DFT results

formula  space group  case  theory  result  expt.
BaRuSi  P4/nmm, tetragonal  -  PBE  density 5.04 g/cm³; energy above competing phases -25 meV/atom; cohesive energy 4.96 eV/atom; states at Fermi level 0.59 per eV per atom  -
ReGa2Ge  P21/c  -  PBE  density 8.83 g/cm³; energy above competing phases -29 meV/atom; cohesive energy 4.30 eV/atom  -
Na2EuAu2  P-3m1  -  PBE  density 6.98 g/cm³; energy above competing phases 68 meV/atom; cohesive energy 2.47 eV/atom; states at Fermi level 0.53 per eV per atom  -
Hg₇Ni₂Pb₅Rh₄  Cm, monoclinic  -  r2SCAN+rVV10  density 13.36 g/cm³; cohesive energy 3.01 eV/atom; states at Fermi level 0.45 per eV per atom  -
Rh2AsSe3  P21  -  r2SCAN+rVV10  density 8.01 g/cm³; energy above competing phases 31 meV/atom; cohesive energy 4.37 eV/atom; states at Fermi level 0.52 per eV per atom  -
CsF₃Tl  Fm3̄m, cubic  under biaxial strain of +1% in the (001) plane  LDA  density 6.363 g/cm³; mean distance to the nearest neighbour 2.423 Å; shortest distance from Cs to its first shell of neighbours 3.311 Å; longest distance from Cs to its first shell of neighbours 3.334 Å; strain normal to the (001) plane -0.493 %  -
potassium hexachlorohafnate (K₂HfCl₆)  P2₁/c, monoclinic  -  r2SCAN  density 2.96 g/cm³; energy above competing phases -99 meV/atom; cohesive energy 4.03 eV/atom  -
MgCu2-type lanthanum dialuminide  -  -  r2SCAN  density 4.76 g/cm³; energy above competing phases -65 meV/atom; cohesive energy 4.25 eV/atom; states at Fermi level 0.62 per eV per atom  density = 4.74 g/cm³ (X-ray density)
In₃Ta  I4/mmm, tetragonal  -  r2SCAN  density 10.55 g/cm³; cohesive energy 3.62 eV/atom; states at Fermi level 0.212 per eV per atom  -
AuRbZn₂  R3̄m, rhombohedral  -  r2SCAN  density 6.30 g/cm³; cohesive energy 2.02 eV/atom; states at Fermi level 0.312 per eV per atom  -
potassium ferrate(V) (K₃FeO₄)  I4̄2m, tetragonal  -  PBE  density 2.53 g/cm³; energy above competing phases 17 meV/atom; cohesive energy 3.92 eV/atom  -
lutetium oxyiodide (LuOI)  Pmmn, orthorhombic  -  r2SCAN+rVV10  density 6.95 g/cm³; energy above competing phases 58 meV/atom; cohesive energy 5.86 eV/atom  -
rhombohedral calcium uranate  -  -  r2SCAN+rVV10  density 7.52 g/cm³; energy above competing phases -144 meV/atom; cohesive energy 6.79 eV/atom  density = 7.45 g/cm³
B₂Mg₂O₄Ti₃  P6̄m2, hexagonal  -  HSE06  density 4.61 g/cm³  -
FO₄ThV  P2₁/c, monoclinic  -  r2SCAN  density 6.03 g/cm³; energy above competing phases 10 meV/atom; cohesive energy 6.70 eV/atom  -
potassium trichloride (KCl₃)  Pnnm, orthorhombic  -  r2SCAN  density 2.02 g/cm³; energy above competing phases 10 meV/atom; cohesive energy 2.38 eV/atom  -
FeSbV  P3̄m1, trigonal  NSP calculation  PBE  density 8.49 g/cm³; cohesive energy 4.24 eV/atom; states at Fermi level 0.23 per eV per atom  -
AgCuLu₂Se₄  Pmn2₁, orthorhombic  NSP calculation  r2SCAN+D4  density 7.51 g/cm³  -
K₃Mn₂O₈  R3̄m, rhombohedral  -  r2SCAN  density 2.95 g/cm³; cohesive energy 4.17 eV/atom  -
Cl₆CuPdRb₂  P2₁, monoclinic  -  r2SCAN+rVV10  density 3.52 g/cm³; energy above competing phases 32 meV/atom; cohesive energy 3.21 eV/atom  -
potassium ferrite (KFeO₂)  I4̄2d, tetragonal  -  r2SCAN+U+rVV10  density 3.41 g/cm³  -
indium selenide chloride (InSeCl)  R3m, rhombohedral  -  r2SCAN+rVV10  density 4.77 g/cm³; energy above competing phases 47 meV/atom; cohesive energy 3.22 eV/atom  InSeCl (CdCl2 type, R-3m): density = 4.52 g/cm³ (experimental density, not X-ray)
BeCoMo  Cmcm, orthorhombic  -  r2SCAN  density 8.06 g/cm³; cohesive energy 4.86 eV/atom; states at Fermi level 0.65 per eV per atom  -
YFe2Ge2  I4/mmm  -  r2SCAN  density 6.87 g/cm³; energy above competing phases -29 meV/atom; cohesive energy 4.72 eV/atom; states at Fermi level 0.32 per eV per atom  -